formula  symmetry  system  functional  remark  result
monoclinic Br4F10H4Si3Y4  C2/m  -  r2SCAN with independent particles and HSE06's gap  -  spread in the absorption edge across light polarizations 2.65 eV; ion-clamped dielectric constant within the independent-particle approximation (IPA) 3.27; photovoltaic efficiency limit for an absorber thickness of 500 nm 2.8 %; absorption coefficient at 589 nm 0.00 per μm
trigonal AsNaSn  P3m1  -  GGA-PBEsol  -  hole effective mass mh* harmonically averaged over directions 0.409 m0; Voigt–Reuss–Hill shear modulus 16.21 GPa; Young's modulus (Voigt–Reuss–Hill average) 41.03 GPa; stiffness matrix element C11 70.62 GPa; stiffness matrix element C12 20.00 GPa
Cs(UO2)2(C2O4)2(OH)·H2O  P21/m  -  r2SCAN+U  -  density of states effective mass for electrons 44 m0; Nc at 300 K 7.4e+21 cm^-3; CB1–CB2 separation 0.00 eV; effective mass of holes 3.6 m0; mdh* 7.4 m0; Nv at 300 K 5e+20 cm^-3
NaV2O4  C2/c  -  G0W0 from HSE06  -  minimum spin-conserving direct band gap (HSE06+G0W0) 2.07 eV; exchange splitting of the conduction band minimum from G0W0 on top of HSE06 0.43 eV; QP energy gap Eg from HSE06-based G0W0 2.05 eV; valence band edge spin splitting (HSE06+G0W0) 2.89 eV
orthorhombic Al4CaO8Sr  Imm2  -  r²SCAN  -  bulk modulus B0 97 GPa
Zn2SeS  P-4m2  S on Se's site, in the growth that favours it most  r2SCAN with HSE06 band edges  -  formation energy in the 0 charge state with the Fermi level at the valence band maximum -0.05 eV
skutterudite cobalt triarsenide  Im-3  -  PBE0  -  stiffness matrix element C33 281 GPa; stiffness matrix element C44 94.4 GPa; stiffness matrix element C66 94.4 GPa
rhombohedral O3TiV  R-3  (10-11)-oriented surface, top layer O, then V, from the bulk band edges  r2SCAN+U  -  surface ionization potential (IP) 3.9 eV
orthorhombic Ag2GeS2Te  Imm2  -  r²SCAN  -  wavenumber of the lowest-lying optical phonon at the Brillouin zone centre (negative if imaginary) 29.30 cm-1; lattice thermal conductivity (κxx + κyy + κzz)/3 at 300 K 0.482 W/mK; isotopically pure lattice thermal conductivity κ_pure at 300 K, averaged over x, y and z 0.485 W/mK
monoclinic BiLa3MgO13Si3  P2_1  temperature: 300  Boltzmann equation in PET-MAD, on a structure that the potential relaxed and DFT didn't  -  average lattice thermal conductivity at 300 K from the Boltzmann transport equation with a machine-learned potential 1.12 W/mK; maximum directional lattice thermal conductivity κ_lat at T = 300 K (BTE with MLIP force constants) 1.18 W/mK; lattice thermal conductivity along the least conductive direction at 300 K (BTE, machine-learned potential) 1.04 W/mK; ratio of maximum to minimum directional lattice thermal conductivity at 300 K from the Boltzmann transport equation with a machine learning interatomic potential 1.13; direction-averaged LTC in the isotopically pure limit at 300 K (MLP-based phonon BTE) 1.13 W/mK; average fractional linewidth Γ/ω at T = 300 K from the phonon BTE with an ML potential 4.79 %
orthorhombic S2Sb2Se  Pnma  electrons  HSE06 + spin-orbit coupling  -  absolute Seebeck coefficient S(T = 600 K) at doping level N = 1e+18 cm⁻³ -636 uV/K; absolute Seebeck coefficient S(T = 600 K) at doping level N = 1e+19 cm⁻³ -442 uV/K; absolute Seebeck coefficient S(T = 600 K) at doping level N = 1e+20 cm⁻³ -256 uV/K; absolute Seebeck coefficient S(T = 600 K) at doping level N = 1e+21 cm⁻³ -75 uV/K
wurtz-stannite CdLi2S4Si  -  -  r²SCAN  -  main Raman peak position 254 cm-1; area fraction of the most intense Raman line in per cent 16; Raman efficiency dS/dΩ of the most intense line 110 ×10⁻⁹ per cm per sr; combined scattering efficiency of all Raman-active modes 710 ×10⁻⁹ per cm per sr; average high-frequency dielectric constant ε∞ 4.35
monoclinic ordered In0.75Ga0.25Sb  Pm  -  GGA-PBEsol  -  wavenumber of the lowest-lying optical phonon at the Brillouin zone centre (negative if imaginary) 27.80 cm-1
tetragonal As2BaMg  I4/mmm  -  r2SCAN+rVV10  -  mean atoms-in-molecules (AIM) basin volume for Ba 27.6 Å³; mean atoms-in-molecules (AIM) basin volume for Mg 6.4 Å³; mean atoms-in-molecules (AIM) basin volume for As 36.2 Å³
monoclinic CrRhV3  C2/m  -  r²SCAN  -  E_f -0.2 eV atom⁻¹
C2H3KN8O2  P-1  -  r2SCAN+rVV10  -  number of electrons in occupied 2p states per N atom 3.3; centre of gravity of the occupied N 2p states with respect to the top of the valence band -4.50 eV; number of electrons in occupied 1s states per H atom 0.5; centre of gravity of the occupied H 1s states with respect to the top of the valence band -8.03 eV
orthorhombic CsI5  Cmcm  -  G0W0 from r2SCAN (with r2SCAN's spin-orbit coupling added)  -  calculated spin-orbit-corrected G0W0 minimum direct gap 2.53 eV; calculated offset of the smallest direct gap above the band gap in G0W0 with SOC 0.16 eV
film of Pnma SrSnO3(001) on Cmc2_1 BaZnF4(010)  -  -  r2SCAN+rVV10  -  work of separation per unit area 1.04 J/m2; d_min (film–substrate) 2.41 Å; dipole potential step across the interface 0.11 eV
monoclinic MgTe3Zr  P2/m  -  r2SCAN+rVV10  -  E_f -1.0 eV atom⁻¹
monoclinic SbSc5Se5  C2/m  -  r²SCAN  -  perceptual lightness L* 59; CIELAB red-green coordinate a* -2; CIELAB b* -7; CIELAB chroma 7
ThRhSb  F-43m  -  r2SCAN + spin-orbit coupling  The undoped crystal's own electrons and holes change the coefficient by 10 μV/K or more up to 10¹⁹ per cm³ at 900 K, and the second set's often at heavier doping and lower temperature too. Those values hang on the gap, and on giving electrons and holes the same relaxation time. HSE06 gives these bands a gap of 1.15 eV  intrinsic σ/τ at 600 K 0.0028 ×10¹⁸ per Ω m s; intrinsic σ/τ at 900 K 0.10 ×10¹⁸ per Ω m s
monoclinic C8H8ClNO  Cc  -  r2SCAN + spin-orbit coupling  -  spin splitting of the valence band 0.00 meV; conduction band spin-splitting energy 0.00 meV
In3Ga  Pm-3m  -  rSCAN  -  density of states N(E) averaged over approximately EF ± 0.2 eV 0.451 states/eV per atom
PtNi4Cu4  I4/mmm  (110) surface, 10.7 Å film  rVV10  doubtful: it includes the strain energy of another functional's geometry  surface formation energy 2.1 J/m2